Formula  Symmetry  Case  Theory  Remark  Result  expt.
Ba2ScSbO6  Fm-3m  Mg on Sc's site, in the growth that favours it most  r²SCAN with HSE06 band edges  further charges may be stable  formation energy with Fermi level at valence band top (charge -1) 1.37 eV  -
Ni6 Si2 Tm3  Im-3m  -  r²SCAN  -  absorption of a small sphere in water (400 to 700 nm) 19 μm²/μm³; absorption of a small sphere in water (700 to 1350 nm) 3.8 μm²/μm³  -
CoPtNi3Al5  I4/mmm  -  GGA-PBEsol  -  calculated band gap 0.00 eV  -
B2 O10 Pb4 S1  P21/c  -  HSE  -  calculated least direct gap 4.39 eV; calculated band gap with spin-orbit coupling 3.95 eV; calculated least direct gap with spin-orbit coupling 4.13 eV  band gap 4.03 eV (monoclinic)
SnGe3Te4  R3m  (11-20) surface, ending in half a plane of Ge2Te2 over SnGeTe2  r²SCAN+rVV10  -  surface energy 0.42 J/m²  -
As1 Si1 Zr4  P4/mcc  -  r²SCAN  -  permittivity at 633 nm (ε1) 0.47; permittivity at 633 nm (ε2) 22  -
BaCaGeS4  P21/m  (010) surface, ending in half a plane of S over BaCaGeS2 and 2 S, from the bulk band edges  HSE  -  surface electron affinity 3.02 eV  -
Zn2NiIrO6  P21/c  -  r²SCAN+U  -  energy of formation -1.21 eV per atom  -
Br6 Hf1 Na1 Rb1  P-31c  -  r²SCAN+rVV10  -  distance to the next valence band 0.00 eV  -
Al3 Ti2 W1  R-3m  -  GGA-PBEsol  -  lowest optical phonon at the zone centre (negative if imaginary) 87.16 cm⁻¹; resistivity from phonons at 300 K (in the basal plane) 77.66 μΩ cm; resistivity from phonons at 300 K (along c) 29.12 μΩ cm; electron-phonon coupling constant λ 0.552; electrons' mean free path at 300 K 3.111 nm  -
Ba3 Bi2 O9 Sr1  P-3m1  n-type conduction  r²SCAN with spin–orbit coupling  The undoped crystal's own electrons and holes change the coefficient by 10 μV/K or more up to 10¹⁹ per cm³ at 900 K, and the second set's often at heavier doping and lower temperature too. Those values hang on the gap, and on giving electrons and holes the same relaxation time. r2SCAN usually makes a gap too narrow  Seebeck coefficient at 900 K (doping 1e+18 per cm³) -297 μV/K; Seebeck coefficient at 900 K (doping 1e+19 per cm³) -262 μV/K; Seebeck coefficient at 900 K (doping 1e+20 per cm³) -112 μV/K  -
Hf2S(0001) on top of V2B3(111)  -  -  r²SCAN+rVV10  -  work of separation 4.50 J/m²; shortest distance across 2.26 Å; contact potential -0.317 eV  -
V2O2IBr  Pmm2  -  r²SCAN+U+rVV10 shifted to the HSE06 gap  -  calculated onset above band gap 0.47 eV; efficiency of an ideal solar cell 0.5 μm thick by direct absorption 15.3 %  -
S6 Sn5  C2/m  (110) surface plane  r²SCAN+rVV10  -  surface energy 0.25 J/m²  -
B2 Fe1 V2  P4/mbm  -  r²SCAN, harmonic  -  top of the phonon spectrum by r2SCAN 793 cm⁻¹; lowest phonon among the waves that double the cell (negative if imaginary) by r2SCAN 161 cm⁻¹; ratio of the lowest phonon gap's upper edge to its lower (1 if there is no gap) by r2SCAN 1.41; harmonic heat capacity per volume at 298 K by r2SCAN 3.2 MJ/(m³·K)  -
Fr3Ce(PO4)2  P-3m1  -  r²SCAN+U  -  field gradient Vzz (P) -1.89 ×10²¹ V/m²; field gradient's asymmetry (P) 0.00  -
Ca5 N6 Si2  C2/c  valence-band holes  HSE06 with spin–orbit coupling  -  Seebeck coefficient at 300 K (doping 1e+18 per cm³) 560 μV/K; Seebeck coefficient at 300 K (doping 1e+19 per cm³) 362 μV/K; Seebeck coefficient at 300 K (doping 1e+20 per cm³) 174 μV/K; Seebeck coefficient at 300 K (doping 1e+21 per cm³) 51 μV/K  -
Cr1 N4 Sr3  Pbca  -  r²SCAN  -  bulk modulus 72 GPa  -
Cl18 K1 Nb6 U1  R3  -  r²SCAN+U  -  field gradient Vzz (K) 0.25 ×10²¹ V/m²; field gradient's asymmetry (K) 0.00; quadrupole coupling size (K) 0.358 MHz; highest NQR line (K) 0.179 MHz  -
Ag3 Mg2 Zn2  C2/m  -  r²SCAN  -  volume 16.7 Å³ per atom  -
Ba1 Mn1 O8 S2  R-3  evaluated at temperature T = 300 K  r²SCAN+U  -  frequency below which heat is carried (50%) 53 cm-1; frequency below which heat is carried (90%) 149 cm-1  -
IrO2  P42/mnm  -  SCAN+rVV10  -  density of states within about 0.2 eV of the Fermi level 0.470 states/eV per atom  -
Ag2 Fe1 I4  I-42m  -  r²SCANh  -  largest atomic moment 3.55 μB; magnetisation 0.00 T; lead of parallel spins over the best other order -2 meV per magnetic atom  -
Cd3 S2 Se1  Fdd2  substitutional Li on the Cd site (LiCd), site 16b, x/a = 0.01, y/b = 0.42, z/c = 0.51  r²SCAN+rVV10 with HSE06 band edges  further charges may be stable  transition level above valence band (0/-1) 0.28 eV; transition level below conduction band (0/-1) 1.62 eV  -
VGaF3  Pm-3m  +2% biaxial strain in the (001) plane  r²SCAN0  -  largest spin moment on one atom 2.428 μB; energy relative to the unstrained cell 6.336 meV/atom; mean in-plane stress, positive in tension 3.466 GPa  -
Mn5Co  P-62m  +4.5% shear strain between [0001] and [11-20]  MEAM (force field)  -  energy relative to the unstrained cell 2.401 meV/atom; shear stress 1.401 GPa  -
Mo1 O4 V1 Zn1  C2/c  -  r²SCAN+U  -  gap slope with pressure -9.0 meV/GPa; calculated gap slope with log volume 1.60 eV; calculated least direct gap slope with log volume 0.34 eV; log moment slope with log volume 0.34; hydrostatic bulk modulus 178 GPa  -
InxGa1−xAs (x = 0.625)/In0.1875Al0.6875Ga0.125As0.5625Sb0.4375 heterojunction (substrate: InP(001))  -  -  HSE06 with spin–orbit coupling  -  electron barrier from the first layer into the second 1.07 eV; hole barrier from the first layer into the second -0.0757 eV; calculated first layer's gap 0.536 eV; calculated second layer's gap 1.53 eV  -
B12 Ga3 I1 K3 S12 Sm1  P6322  -  vdW-DF-cx  4f levels left out  calculated band gap 2.49 eV  optical gap 2.35 eV (diffuse reflectance)
BaMoO4(001) contacted by Ni3S2(10-11)  -  -  r²SCAN+rVV10 with HSE06 band edges  this method failed a lab check: a barrier's change between two metals on one substrate  electron barrier 1.51 eV; hole barrier 4.02 eV  -
O5 S2 Tb2 Ti2  I4/mmm  -  r²SCAN  -  bulk over shear modulus 2.13; longitudinal sound speed 6.46 km/s; transverse sound speed 3.47 km/s; mean sound speed 3.87 km/s; Debye temperature 469 K; minimum lattice thermal conductivity 1.2 W/(m K)  -
I4/mmm Ba4As2O(001) on Pnma Sb2S3(100)  -  -  r²SCAN+rVV10  -  work of separation 0.818 J/m²; shortest distance across 2.57 Å; interface dipole -1.23 eV  -